DFT results

[r²SCAN] pyrite-type SnO2 (Pa-3): energy above hull = 99 meV/atom, cohesive energy = 4.75 eV/atom, density = 7.54 g/cm³, formation energy with spin-orbit coupling = -1.762 eV/atom [observed: SnO2 (P42/mnm): cohesive energy = 1381.1 kJ/mol (standard enthalpy of atomisation at 298 K); SnO2 (cassiterite, P42/mnm): density = 6.95 g/cm³ (single crystal); SnO2 (tetragonal, P42/mnm): formation enthalpy = -580.7 kJ/mol (298 K)]
[r2SCAN+rVV10] C8H3F2MnO5 (P21/c): mean Bader basin volume (Mn) = 8.0 Å³, mean Bader basin volume (H) = 6.5 Å³, mean Bader basin volume (C) = 9.6 Å³, mean Bader basin volume (O) = 19.2 Å³, mean Bader basin volume (F) = 14.4 Å³
[r2SCAN+U] BaCaNiF7 (P21/c, monoclinic): quadrupole coupling size (Ca) = 2.93 MHz, highest NQR line (Ca) = 0.623 MHz, field gradient Vzz (Ni) = 10.7 ×10²¹ V/m², field gradient's asymmetry (Ni) = 0.92, quadrupole coupling size (Ni) = 41.9 MHz, highest NQR line (Ni) = 23.7 MHz
[HSE06] antiperovskite Ca3SnO (Pm-3m): computed band gap = 0.38 eV
[HSE12] V4W5 (I4/mmm, tetragonal), titanium-on-vanadium substitution (Ti_V), 25% Ti doping: density of states within about 0.4 eV of the Fermi level = 0.617 states/eV per atom
[r2SCAN+rVV10] yttrium fluoride (010)/ruthenium dioxide (100) interface (remark: this method missed its lab check): static permittivity of the film along the normal = 8.95
[r²SCAN] ZnMnScS4 (Imma) (remark: elastically unstable): elastic constant (C11) = 137 GPa, elastic constant (C12) = 45.1 GPa, elastic constant (C13) = 64.5 GPa, elastic constant (C22) = 133 GPa, elastic constant (C23) = 67.1 GPa, elastic constant (C33) = 109 GPa
[r²SCAN] PdCo3GeSi3 (R3, rhombohedral): lattice constant a = 6.380 Å, lattice constant c = 8.006 Å, density = 7.769 g/cm³, mean distance to the nearest neighbour = 2.341 Å, shortest distance from Pd to its first shell of neighbours = 2.429 Å, longest distance from Pd to its first shell of neighbours = 2.823 Å